Calculations on Ni2GeSi in Pmc21 with r²SCAN yield a unit-cell volume of 100.8 Å³ and a number of formula units Z of 2.

With vdW-DF-C09, we obtain for CdZn2O3 in Cm a unit-cell volume (Z = 4) of 316.4 Å³ and a volume per atom of 13.18 Å³.

Calculations on PaOSI in R3m with r2SCAN+rVV10 yield a unit-cell volume (hexagonal axes, Z = 3) of 280.3 Å³.

With r²SCAN, we obtain for LiLa4AlO8 in Cmmm a unit-cell volume of 362.6 Å³, a number of atoms in the cell of 28 and a volume per atom of 12.95 Å³.

Calculations on TaV5Cr2 in I4/mmm with MACE-MPA-0 (machine-learned potential) yield a unit-cell volume of 216.0 Å³ and a number of atoms in the cell of 16.

With PBEsol, we obtain for AlGaP2O8 in Cm (remark: doubtful: two programs disagree under PBEsol) a unit-cell volume of 272.1 Å³ and a number of atoms in the cell of 24.

With r2SCAN+U, we obtain for lithium cobaltate (LiCoO2) in R-3m a unit-cell volume (hexagonal axes) of 116.4 Å³, a number of atoms in the cell of 12 and a volume per atom of 9.700 Å³.

With PBEsol, we obtain for LaTiZnGe2 in I-4m2 a unit-cell volume (10 atoms) of 195.7 Å³ and a volume per atom of 19.57 Å³.

Calculations on Cd2Mn5Te7 in R3m with MACE-MPA-0 (machine-learned potential) (remark: not the ground state) yield a unit-cell volume (hexagonal axes) of 1432 Å³ and a number of atoms in the cell of 42.

With r2SCAN+D3(BJ), we obtain for P2TeSe8 in C2/m (remark: doubtful: it relaxed to a cell whose proportions differ from the given one's by over 8%) a unit-cell volume (22 atoms) of 643.9 Å³.

With optB88-vdW, we obtain for LuScCl4Br2 in C2 a unit-cell volume (16 atoms) of 439.3 Å³ and a volume per atom of 27.46 Å³.

Calculations on zirconium tritelluride (ZrTe3) in P4/nmm with PBEsol yield a unit-cell volume of 221.9 Å³, a number of atoms in the cell of 8 and a volume per atom of 27.74 Å³.

Calculations on Ca8Pd2Ag in Cm with r²SCAN yield a unit-cell volume (Z = 2) of 698.7 Å³.

Calculations on ScC2 in P6/mmm with r²SCAN yield a unit-cell volume of 25.27 Å³, a number of atoms in the cell of 3 and a volume per atom of 8.423 Å³.

With r2SCAN+rVV10, we obtain for Pd5CdAs in P4/mmm a unit-cell volume of 112.4 Å³ and a number of formula units Z of 1.

Calculations on BiMgAuTe3 in P21/m with r2SCAN+rVV10 yield a unit-cell volume of 352.6 Å³ and a number of atoms in the cell of 12.